Computed values

1. B2 AsLa: r²SCAN+rVV10 unscreened Drude plasma energy 2.35 eV, lowest plasmon energy 8.05 eV, solar absorptance at zero transmittance 61 %, fraction of daylight transmitted by a 10-nm-thick film 39 %, interband ε$_2$ averaged over 800–2500 nm 12
2. S$_2$Zr (space group P2$_1$/m, no. 11), calculated at 300 K: r²SCAN cutoff frequency for 50% of the phonon heat transport 71 cm^-1, cutoff frequency for 90% of the phonon heat transport 158 cm^-1